Crystal & Space group & Theory & Bandwidth of hyperbolic dispersion [eV] & Mean interband ε″ (800–2500 nm) \\
\hline
Mg2Zr2CuAgAu2 & P-4m2 & r2SCAN meta-GGA & 0.00 & 35 \\
YZr2Al & Cmcm & r2SCAN meta-GGA & 0.00 & 44 \\
Zr$_6$Pd$_5$Au & C2/m, monoclinic & r2SCAN meta-GGA & 0.00 & 46 \\
BaAgZn2 & Cmcm & r2SCAN meta-GGA & 0.00 & 35 \\